When cubic Tl2RhBr6 (Fm-3m, #225) is calculated with r2SCAN+rVV10, the energy above hull (E_hull) is 39 meV atom⁻¹, the cohesive energy Ec is 2.83 eV per atom, the D(EF) is 0.77 per eV per atom, the bare linear specific-heat coefficient γb is 16.20 mJ/(mol K²), the mass per unit volume is 6.42 g/cm³ and the DFT+SOC formation energy is -0.633 eV per atom.
When NiSn4 (P4/nbm) is calculated with PBEsol+DMFT, the coefficient of the T-linear term in the electronic heat capacity is 5.980 mJ/(mol K²).
We ran PBEsol+DMFT at 600 K with a fixed double counting on Ti6Ge5 (Ibam) and found that its relative DMFT spectral weight of the magnetic ions at the poorer gap edge (taken as 0 for no gap or a gap set by a wide band) is 0.00 % and its electronic heat capacity coefficient by DMFT is 32 mJ/(mol K²).
When Cd4TeS3 (I-42m) is calculated with r2SCAN+rVV10, harmonic, at constant volume, the isochoric heat capacity at 298 K from r2SCAN harmonic lattice dynamics is 188.0 J/(mol K).
We ran r2SCAN on tetragonal Mn2NiZn (P4mm, #99) and found that its energy above hull (E_hull) is 23 meV atom⁻¹, its cohesive energy Ec is 3.32 eV per atom, its D(EF) is 0.49 per eV per atom, its bare linear specific-heat coefficient γb is 4.64 mJ/(mol K²) and its mass per unit volume is 7.49 g/cm³.
We ran r2SCAN on cubic Ba2BiScO6 (Fm-3m, #225) and found that its isochoric molar heat capacity at 50 K is 49 J/(mol K), its isochoric molar heat capacity at 100 K is 111 J/(mol K), its isochoric molar heat capacity at 200 K is 179 J/(mol K), its isochoric molar heat capacity at 298 K is 209 J/(mol K), its isochoric molar heat capacity at 600 K is 237 J/(mol K) and its isochoric molar heat capacity at 1000 K is 245 J/(mol K).
We ran r2SCAN on tetragonal Hf3Si2 (P4/mbm, #127) and found that its equilibrium volume at 300 K is 18.07 Å^3/atom, its mass density at 300 K is 10.87 g/cm³, its B_static is 149 GPa, its bulk modulus (0 K) is 147 GPa, its bulk modulus (300 K) is 145 GPa and its Cp(300 K) is 116.5 J/(mol K). When it is measured, the density is 10.92 g/cm³ (U3Si2 type).
When rhombohedral Ag2NiNpO6 (R-3, #148) is calculated with r2SCAN+U, the energy above hull (E_hull) is 130 meV atom⁻¹, the D(EF) is 0.45 per eV per atom, the bare linear specific-heat coefficient γb is 10.5 mJ/(mol K²), the mass per unit volume is 8.30 g/cm³ and the density of states at the Fermi energy including spin-orbit interaction is 0.44 per eV per atom.